DFT results

r²SCAN+rVV10 gives C16H13FO2S (P-1) a formation energy per atom of -0.15 eV per atom.
r2SCAN gives Sc4SnC2Sb (P-6m2) a formation energy per atom of -0.88 eV per atom.
r2SCAN predicts that Na4IrO4 (I4/m) has a formation energy per atom of -1.44 eV per atom.
r²SCAN+rVV10 gives Sb3AsTe6 (P21/m) a formation energy per atom of -0.06 eV per atom.
RPA@r²SCAN predicts that TiPdPb (F-43m) has a formation energy per atom of -0.39 eV per atom.
r²SCAN+rVV10 gives Pb5GeBr12 (C2/m) a formation energy per atom of -0.93 eV per atom.
r2SCAN predicts that Ce2Y3PuS6 (C2/m) has a formation energy per atom of -2.29 eV per atom.
r²SCAN+rVV10 gives C28H30N4NiO8 (P-1) a formation energy per atom of -0.31 eV per atom.
r2SCAN predicts that Ti4PdCu (Cmmm) has a formation energy per atom of -0.28 eV per atom.
PBEsol predicts that U2Pt2Sn (P4/mbm) has a formation energy per atom of -0.45 eV per atom.
r2SCAN gives ScMg3 (P4/mmm) a formation energy per atom of -0.03 eV per atom.
r²SCAN+rVV10 gives CsAuAs (Cmce) a formation energy per atom of -0.58 eV per atom.